Computed values

We ran r2SCAN+rVV10 on CaCuSb in P63/mmc and found that its total spin moment per formula unit is 0.00 μB.
When Ag3SnTe3 in R-3 is calculated with r2SCAN+rVV10, the total magnetic moment is 0.00 μB per formula unit.